DFT results

crystal & symmetry & theory & remark & result \\
\hline
Ca2AuO2Br & R-3m & r²SCAN & - & unit cell volume (hexagonal axes) 359.5 Å³; number of formula units Z 3 \\
Y3Sc2GaN6 & Cmmm & HSE06 & - & unit cell volume (24 atoms) 308.2 Å³ \\
MgCdZn2S4 & Cm & BEEF-vdW & - & unit cell volume 360.9 Å³; number of formula units Z 2 \\
Sc2YAlN4 & P4mm & HISS & - & unit cell volume 92.52 Å³; number of formula units Z 1; volume per atom 11.56 Å³ \\
HfZr3SiC2 & Cmcm & HSE03 & - & unit cell volume 444.8 Å³; number of atoms in the cell 28 \\
Bi4O5I2 & P2_1/c & r²SCAN+rVV10 & - & unit cell volume 533.9 Å³; number of atoms in the cell 22 \\
ScAgCdAl & F-43m & PBEsol & - & unit cell volume (16 atoms) 293.4 Å³ \\
SiGe & R-3m & CHGNet 0.3.0 (machine-learned potential) & - & unit cell volume (hexagonal axes) 263.6 Å³; number of formula units Z 6 \\
WMo3 & Immm & SevenNet-l3i5 (machine-learned potential) & - & unit cell volume 128.1 Å³; number of formula units Z 2 \\
LiCr5Te8 & F-43m & r²SCAN+rVV10 & - & unit cell volume 1474 Å³; number of atoms in the cell 56 \\
Cu2SiTe2S & Cm & BEEF-vdW & - & unit cell volume (Z = 2) 287.9 Å³; volume per atom 23.99 Å³ \\
CaVSb2 & R3m & PBEsol & doubtful: it relaxed to a cell whose proportions differ from the given one's by over 8% & unit cell volume (hexagonal axes) 299.2 Å³; number of formula units Z 3; volume per atom 24.93 Å³ \\
Nb2PtPd & I4/mmm & r²SCAN & - & unit cell volume 129.0 Å³; number of atoms in the cell 8 \\
B1 thorium(IV) carbide & - & r²SCAN & - & unit cell volume (Z = 4) 154.3 Å³ \\
SnHgS2 & P-4m2 & PBEsol & - & unit cell volume 116.5 Å³; number of atoms in the cell 4 \\
CsLa(CN2)2 & R-3m & r²SCAN & - & unit cell volume (hexagonal axes) 479.0 Å³; number of atoms in the cell 24 \\